3R-moly disulfide (space group R3m, rhombohedral) | r²SCAN+rVV10 | unit cell volume (hexagonal axes): 162.1 Å³ | number of atoms in the cell: 9
In$_4$PAsSb$_2$ (space group R3m, rhombohedral) | PET-OMat-S+D3(BJ) (machine-learned potential) | volume of the conventional unit cell (hexagonal axes, 24 atoms): 743.0 Å³
RbCaSbCl$_6$ (space group P312, trigonal) | r²SCAN | volume of the unit cell (Z = 1): 304.9 Å³
RbLi3(O2)2 (space group C2/m) | r²SCAN | volume of the unit cell (16 atoms): 250.2 Å³